| Formula | Symmetry | Theory | Result |
|---|---|---|---|
| KSrTiRuO6 | F-43m | DFT (r2SCAN) | cell volume V (40 atoms) 474.4 Å³; volume per atom 11.86 Å³ |
| ZnHfN2 | R32 | DFT (r2SCAN) | volume of the conventional unit cell (hexagonal axes, Z = 9) 589.7 Å³ |
| LiZn | No. 227 | DFT-LDA | conventional cell volume 210.2 Å³; number of formula units Z 8 |
| HgSe$_2$Zn | No. 156 | Stillinger-Weber (force field) | cell volume V 505.7 Å³; number of formula units Z 5 |
| AsSc$_2$Se | No. 12 | DFT (r2SCAN) | cell volume V (Z = 2) 164.1 Å³ |
| PtRu | No. 51 | DFT (PBEsol) | unit cell volume (Z = 2) 56.71 Å³; volume per atom 14.18 Å³ |
| magnesium oxide | No. 225 | AM05 | unit cell volume (Z = 4) 76.64 Å³; volume per atom 9.581 Å³ |
| CdP$_7$Rb | No. 147 | DFT (r2SCAN) | volume of the unit cell (Z = 2) 508.7 Å³ |
| monoclinic K₂AuAsS₄ | P2₁/m | r2SCAN+rVV10 | unit-cell volume 419.0 Å³; number of atoms in the cell 16 |
| rock-salt AlSb | Fm-3m | r2SCAN+D3(BJ) | unit cell volume (8 atoms) 184.3 Å³ |
| KNa2PuO5 | Immm | r2SCAN+U | cell volume V 275.0 Å³; number of atoms in the cell 18; volume per atom 15.28 Å³ |
| AgBa$_2$Zn$_3$ | No. 166 | N12 | unit-cell volume (hexagonal axes, Z = 3) 451.3 Å³ |
| ThGeO4 | I41/a | DFT (r2SCAN) | unit-cell volume 307.4 Å³; number of formula units Z 4 |
| BiS$_{12}$Sb$_5$Sc$_2$ | No. 1 | DFT (r2SCAN) | unit cell volume (20 atoms) 529.1 Å³ |
| LaAgGa2 | R-3m | DFT (r2SCAN) | unit cell volume (hexagonal axes) 270.6 Å³; number of atoms in the cell 12 |
| Ca3In | P63/mmc | DFT (r2SCAN) | cell volume V (8 atoms) 272.6 Å³ |